DFT results

Compound & Symmetry & Method & Remark & top zone-centre optical mode [cm-1] \\
\hline
monoclinic PbSeO$_{4}$ (lead selenate) & #14 & DFT-r2SCAN & without LO-TO splitting & 870 \\